Task: estimate the r2SCAN with HSE06 band edges result for an O interstitial in Nb2O13Se4 (#7) (remark: further charges may be stable).
Answer: (0/2-) defect level above the top of the valence band 2.15 eV and (0/2-) defect level below the bottom of the conduction band 1.56 eV

Task: estimate the HSE06 result for Mg on Zn's site next to interstitial F in InGaZnO4 (P2/m) (an ordered alloy) (remark: Mg_Zn–F_i(+1) can rearrange into a lower defect; Mg_Zn–F_i can rearrange into a lower defect; the host may rearrange around Mg_Zn–F_i(+1)).
Answer: (2+/+) defect level above the top of the valence band 0.03 eV, (2+/+) defect level below the bottom of the conduction band 2.96 eV, (+/0) defect level above the top of the valence band 0.41 eV and donor ionization energy (+/0) 2.58 eV